compound & symmetry & system & measured & functional & remark & surface energy [J/m²] \\
\hline
4H hexagonal Ag & - & (11-20) surface plane, t_film = 8.6 Å & Ag (Fm-3m): mean surface energy 1.14 J/m² (crystal-vapour) & r²SCAN & - & 1.0 \\
ZnBe3V2 & P63/mmc, hexagonal & (10-11) surface plane & - & GGA-PBEsol & - & 2.9 \\
L12 Al3Ti & - & (111) surface plane & - & r²SCAN & - & 1.1 \\
Al5V4 & C2/m, monoclinic & (11-2) surface plane & - & r²SCAN & - & 1.9 \\
PbIn2CdAs4 & I-42m, tetragonal & (102) surface plane & - & r²SCAN+rVV10 & - & 0.7 \\
ReTaO6 & P21, monoclinic & (120) surface plane & - & r²SCAN & - & 0.7 \\
orthorhombic SiS2 & - & (130) surface plane & - & r²SCAN+rVV10 & - & 0.1 \\
In2SbAs & P-4m2, tetragonal & (112) surface plane & - & r²SCAN+rVV10 & - & 0.6 \\
Cs2GeBr6 & Fm-3m, cubic & (110) surface plane, t_film = 15.1 Å & - & r²SCAN & - & 0.1 \\
NiMoSrP2 & I-4m2, tetragonal & (100) surface plane, t_film = 3.9 Å & - & HSE & doubtful: it includes the strain energy of another functional's geometry & 1.1 \\
LiSiB & P-6m2, hexagonal & (21-30) surface plane & - & r²SCAN & - & 1.0 \\
InAgAu & I4mm, tetragonal & (110) surface plane, t_film = 12.6 Å & - & r²SCAN & - & 0.5 \\
Co2Pr2I & P63/mmc, hexagonal & (10-10) surface plane, Co2I termination above 4 Pr & - & r²SCAN+rVV10 & - & 1.2 \\
HoSc2Fe9 & R-3m & (02-21) surface & - & r²SCAN & - & 2.0 \\
BaBiO2Cl & Cmcm & (130) surface, ending in BiO2Cl over Ba & - & r²SCAN & - & 0.4 \\
TaAu5 & P-62m & (10-10) surface, 17.1 Å film & - & r²SCAN+SOC & doubtful: it includes the strain energy of another functional's geometry & 1.4 \\
ScFr3F6 & Fm-3m, cubic & (111) surface plane & - & r²SCAN & may be polar & 0.5 \\
Ruddlesden–Popper Co3La4O10 & P21/c, monoclinic & (100) surface plane, O termination above La & - & r²SCAN & - & 1.1 \\
Al3GaAs3Sb & P3m1, trigonal & (11-20) surface plane, t_film = 8.2 Å & - & GGA-PBEsol & - & 0.6 \\
ScRh2Si & I4/mmm & (100) surface, 8.2 Å film & - & mBEEF & doubtful: it includes the strain energy of another functional's geometry & 1.6 \\
AlY2Si2 & Immm, orthorhombic & (011) surface plane, a half-occupied layer of Al termination above YSi & - & r²SCAN & - & 1.2 \\
CsGeTaS5 & P-1, triclinic & (010) surface plane, t_film = 13.2 Å & - & r²SCAN+D3(BJ)-ATM+SOC & doubtful: it includes the strain energy of another functional's geometry & 0.3 \\
Bi2Pd5Sr & Immm, orthorhombic & (001) surface plane, t_film = 17.2 Å & - & MACE-MPA-0 (machine-learned potential) & - & 0.8 \\
ZnCuAgSiS4 & I-4, tetragonal & (211) surface plane & - & r²SCAN & - & 0.6 \\